Simulation summary

| formula | space group | method | remark | result |
|---|---|---|---|---|
| Na3LiBi4O12 | P21/m | r²SCAN+rVV10 | - | magnetic moment 0.00 μB/formula unit |
| cubic CsMnF3 | - | r²SCAN+U | - | magnetic moment per formula unit 0.00 μB |
| NaReO4 | I41/amd | r2SCAN meta-GGA | - | total magnetic moment 0.00 μB/formula unit |
| TaVNi2Sn2 | P63/mmc | r2SCAN meta-GGA | - | M_tot 2.13 μB per formula unit |
| TlSrIO6 | P6322 | r2SCAN meta-GGA | - | magnetic moment 0.00 μB per formula unit |
| HfMnAs2 | P-3m1 | r2SCAN meta-GGA | the magnetic order is undecided | total magnetic moment per formula unit 4.3 μB |
| La2Fe3Ga9 | Cmcm | r2SCAN meta-GGA | - | total spin moment 0.00 μB/formula unit |
| Fe(SCN)2 | C2/m | r²SCAN+rVV10 | - | total magnetic moment 0.00 μB per formula unit |
| Y3Zr3RuBi2 | P-62m | r²SCAN+rVV10 | - | magnetic moment 2.86 μB per formula unit |
| UOS | P4/nmm | PBEsol+SOC | other calculations of this phase find no net moment | M_tot 1.51 μB per formula unit |
| Fe3B2 | P4/mbm | r2SCAN meta-GGA | - | total spin moment 7.19 μB per formula unit |
| Sn2SiO4 | P42/mbc | r²SCAN+rVV10 | - | total magnetic moment 0.00 μB per formula unit |
| WOSe2 | P4/nbm | r²SCAN+rVV10 | - | total spin moment per formula unit 0.00 μB |
| YTc6Si2 | I4/mmm | r²SCAN+rVV10 | - | total magnetic moment 0.00 μB/formula unit |
| Zr3Ni5Pt4 | C2/m | r2SCAN meta-GGA | - | total magnetic moment 0.00 μB/formula unit |
| Yb3Mg | Pm-3m | r²SCAN+rVV10 | - | magnetic moment per formula unit 0.00 μB |
| CoAg7 | Fmmm | HSE12s | - | M_tot 0.00 μB per formula unit |
| Y2CuGe4O12 | P-1 | r²SCAN+U | - | net moment per formula unit 1.00 μB |
| tetragonal scheelite BiVO4 | - | r2SCAN meta-GGA | - | net magnetic moment 0.00 μB/formula unit |
| BaB3P5 | P-421m | DFT (PBEsol) | - | total magnetic moment per formula unit 0.00 μB |
| Ga3SbTe3 | Cm | r²SCAN+rVV10 | - | net magnetic moment 0.00 μB per formula unit |
| MgAl2 | P63/mmc | r2SCAN meta-GGA | - | total magnetic moment 0.00 μB per formula unit |
| Mn5FeCr6N12 | P4/mmm | r2SCAN meta-GGA | - | net magnetic moment 0.00 μB per formula unit |
| TlFeO3 | R-3c | WC | another spin order may be lower | total magnetic moment per formula unit 3.04 μB |
| Ca2BiF | P4/nmm | r²SCAN+rVV10 | - | total magnetic moment 0.00 μB per formula unit |
| Cs3Mn2O2F7 | C2/c | r2SCAN meta-GGA | another spin order may be lower | total magnetic moment per formula unit 6.01 μ_B |
| Fe4Ir2GaGe | P-4m2 | LAK | - | magnetic moment 11.86 μB per formula unit |
| KNbO2F | P4/mmm | r2SCAN meta-GGA | - | net magnetic moment 0.00 μB per formula unit |
| Sc2CdGe2 | P4/mbm | r2SCAN meta-GGA | - | net magnetic moment 0.00 μB/formula unit |
| Sr2MgCu2 | Immm | r2SCAN meta-GGA | - | total magnetic moment per formula unit 0.3 μ_B |
| BiCd2AlO6 | R3 | r²SCAN+rVV10 | - | total spin moment per formula unit 0.00 μB |
| LaRh2O6 | P-31m | r2SCAN meta-GGA | other calculations of this phase find no net moment | net magnetic moment 3.00 μB/formula unit |